Simulation summary

## ZnSnO3 (space group R32), neutral Zn interstitial, 40-atom cell
r2SCAN results
maximum host-atom displacement: 0.678 Å